Computed values

| crystal | symmetry | case | functional | result |
|---|---|---|---|---|
| Rb2Ra2O3 | C2/m | - | PET-MAD-S 1.6 (machine-learned potential) | shear modulus (VRH average) 10.94 GPa; VRH Young's modulus 29.29 GPa; isotropic Poisson ratio (VRH) 0.339; longitudinal sound speed in the polycrystalline material 2.778 km/s; vt (polycrystal) 1.371 km/s; elastic-constant Debye temperature TD 152.1 K |
| In2Al2PSb3 | Cm | - | DFT-PBEsol | shear modulus (VRH average) 27.10 GPa; VRH Young's modulus 69.44 GPa; isotropic Poisson ratio (VRH) 0.281; estimated Vickers hardness (empirical correlation) 4.091 GPa; longitudinal sound speed in the polycrystalline material 4.303 km/s |
| NiAlSn | F-43m | with the lattice vectors of NiAlGe | MACE-MPA-0 (machine-learned potential) | shear modulus (VRH average) 64.05 GPa; VRH Young's modulus 174.2 GPa; c11 298.7 GPa; c12 160.9 GPa; c44 61.01 GPa; isotropic Poisson ratio (VRH) 0.360 |
| Au2CuZn4 | R-3m | - | PET-OMat-S (machine-learned potential) | shear modulus (VRH average) 9.92 GPa; VRH Young's modulus 28.76 GPa; c11 119.1 GPa; c12 101.4 GPa; c13 75.98 GPa; c33 119.0 GPa |
| Nb15Co | Cmmm | - | SevenNet-0 (machine-learned potential) | shear modulus (VRH average) 13.32 GPa; VRH Young's modulus 38.98 GPa; isotropic Poisson ratio (VRH) 0.463; longitudinal sound speed in the polycrystalline material 4.803 km/s; vt (polycrystal) 1.255 km/s; elastic-constant Debye temperature TD 163.3 K |
| MgCd5Se2Te4 | P3m1 | - | PET-OMat-S (machine-learned potential) | shear modulus (VRH average) 13.26 GPa; VRH Young's modulus 35.54 GPa; c11 55.36 GPa; c12 29.87 GPa; c13 24.83 GPa; c33 62.62 GPa |
| Sr5Te4Se | C2/m | - | MACE-MPA-0 (machine-learned potential) | shear modulus (VRH average) 21.83 GPa; VRH Young's modulus 54.11 GPa; isotropic Poisson ratio (VRH) 0.239; longitudinal sound speed in the polycrystalline material 3.695 km/s; vt (polycrystal) 2.163 km/s; elastic-constant Debye temperature TD 215.1 K |
| Fr2Na3I5 | C2/m | - | DFT-r2SCAN | shear modulus (VRH average) 5.72 GPa; VRH Young's modulus 14.88 GPa; isotropic Poisson ratio (VRH) 0.301; longitudinal sound speed in the polycrystalline material 2.175 km/s; vt (polycrystal) 1.161 km/s |